First-principles data

- LaYNb2O8 (I-4): LAK (remark: doubtful: it includes the strain energy of another functional's geometry) E_mix (ref. YNbO4 and LaNbO4, both I41/a) 13.84 meV atom⁻¹